Computed values

When TiPtSi (F-43m) is calculated with HSEsol, the total spin moment is 0.00 μB per formula unit.
We ran r2SCAN+U on TcCrLiO₄ (#51) and found that its total spin moment is 0.00 μB/formula unit.